Calculated properties

BaTiTeO₆ (P312, trigonal) by r²SCAN (remark: signs depend on the cell's orientation) → lattice-mediated part of the Pockels coefficient r22 -3.21 pm/V, lattice-mediated part of the Pockels coefficient r41 0.81 pm/V
AlSiP (P3m1) by r²SCAN (remark: signs depend on the cell's orientation) → lattice-mediated part of the Pockels coefficient r33 -0.79 pm/V, lattice-mediated part of the Pockels coefficient r13 0.10 pm/V, lattice-mediated part of the Pockels coefficient r51 0.16 pm/V, lattice-mediated part of the Pockels coefficient r22 0.25 pm/V